r2SCAN shifted to the HSE06 gap gives LaNpO2S (space group P3m1) a computed blueshift of the absorption onset from the bandgap of 0.03 eV, an E_onset (direct absorption, α = 10/μm) of 2.19 eV, an α_direct at λ = 589 nm of 6.3 per μm and a η_max of an ideal 0.5 μm thick solar cell (direct transitions only) of 25.6 %.

r2SCAN+U gives triclinic LiCoF6 (space group P-1, no. 2) a me* (7° from [110]) of 9.1 mₑ and an electron effective mass at 9° from c* of 27 mₑ.

r2SCAN with HSE06 band edges predicts that a La_Ba center in hexagonal barium aluminate (space group P6_3, no. 173) (at (0, 0, 0), Wyckoff 2a) (remark: further charges may be stable) has a number of unpaired electrons per defect of charge +1 of 0.00 and a number of unpaired electrons per defect of charge 0 of 1.

r2SCAN+rVV10 shifted to the HSE06 gap gives monoclinic C6H9Cl3O3 (space group P2_1, no. 4) a refractive index (589 nm, 50° from c) of 1.55, a refractive index n along [010] at λ = 589 nm of 1.65 and a refractive index at 589 nm in a direction 30° from the a axis of 1.66.

r2SCAN+U shifted to the HSE06 gap gives monoclinic Mg2V3O8 (space group C2/m, no. 12) a computed blueshift of the absorption onset from the bandgap of 0.34 eV, an E_onset (direct absorption, α = 10/μm) of 2.93 eV, an α_direct at λ = 589 nm of 0.00 per μm and a η_max of an ideal 0.5 μm thick solar cell (direct transitions only) of 8.6 %.

DFT (PBEsol) gives VMoIrCu (space group Pmmm) a formation enthalpy of -0.12 eV/atom.

r2SCAN+rVV10 gives tetragonal Cs5AuI4 (space group I4/m, no. 87) a computed lowest direct energy gap with spin–orbit effects of 3.72 eV.

DFT (r2SCAN) predicts that the (10-12) surface plane of trigonal ordered Ta1.25Nb0.75O3 (space group P321, no. 150) (remark: may be polar) has a surface energy γ of 1.48 J/m².